Formula, Symmetry, Method, Calculated smallest valence-to-conduction band gap at the same k-point [eV]
Be2HgZn2Te5, I-4m2, PBEsol, 1.089
C7H5BrS2, P21, PBEsol+D3(BJ), 1.498